First-principles data

1. amorphous Si28Ga10Se62: r2SCAN+rVV10 (remark: a learned potential made the glass) mass density 3.610 g/cm^3, elastic modulus 21.259 GPa, mean coordination number ⟨r⟩ 2.813, mean bond length 2.334 angstrom, energy of formation ΔEf -0.402 eV per atom
2. P2 Se6 Tb1 Tl1 (space group P21, #4), at 600 K: r2SCAN+rVV10 κph ∥ a 0.44 W/m·K, b-axis lattice thermal conductivity 0.49 W/m·K, lattice thermal conductivity along [001] 0.30 W/m·K
3. B3 Fe1 Ta1 (space group Cmcm, #63): r2SCAN ΔHf -0.53 eV per atom
4. C20H16Br4FeS8Se8 (space group P-1, #2), -0.5% uniaxial strain along [010]: r2SCAN+D3(BJ) volume 15.7 Å^3/atom
5. Sr5Mn3O12F (space group P63/m): r2SCAN+U modulus of rigidity 35.2 GPa, Young's modulus E 91.7 GPa, Poisson's ratio (μ) 0.30, ρ 4.26 g/cm^3, bulk modulus (K) 77.3 GPa, universal elastic anisotropy index 0.10
6. filled β-Mn-type Mo3Pt2N: r2SCAN EFG tensor eigenvalue Vzz for Mo -4.60 ×10²¹ V/m², asymmetry parameter of the electric field gradient at Mo 0.65, unsigned quadrupole coupling constant (QCC) of Mo 2.45 MHz, highest-frequency Mo NQR line 0.686 MHz, EFG tensor eigenvalue Vzz for N 0.65 ×10²¹ V/m², asymmetry parameter of the electric field gradient at N 0.00
7. Cu6InGe (space group P4/mmm): HISS calculated band gap Eg 0.00 eV
8. perovskite YTiO3: r2SCAN+U incompressibility 188 GPa; vs measured: bulk modulus 163 GPa (GdFeO3-type perovskite, isothermal, from high-pressure compression)
9. In2 Lu3 Y1 Zn2 (space group I4mm, #107): rev-vdW-DF2 (remark: doubtful: it includes the strain energy of another functional's geometry) ΔHf -0.41 eV per atom
10. Ca1 Ga1 Si1 (space group P63/mmc, #194): r2SCAN Fermi-level DOS projected onto Ca 3d orbitals (per eV per Ca atom) 0.54, Fermi-level DOS projected onto Ga 4s orbitals (per eV per Ga atom) 0.035, Fermi-level DOS projected onto Ga 4p orbitals (per eV per Ga atom) 0.28, Fermi-level DOS projected onto Si 3p orbitals (per eV per Si atom) 0.20
11. Ir2 O12 Sm5 (space group C2/m, #12): r2SCAN Ir-site m_spin magnitude (incl. SOC, excl. 4f moments) 0.48 μ_B
12. Li5 O5 Ta1 (space group C2/m, #12), conduction electrons: HSE06 + SOC Seebeck coefficient S at T = 300 K and doping concentration 1e+18 cm⁻³ -648 uV/K, Seebeck coefficient S at T = 300 K and doping concentration 1e+19 cm⁻³ -450 uV/K, Seebeck coefficient S at T = 300 K and doping concentration 1e+20 cm⁻³ -257 uV/K, Seebeck coefficient S at T = 300 K and doping concentration 1e+21 cm⁻³ -82 uV/K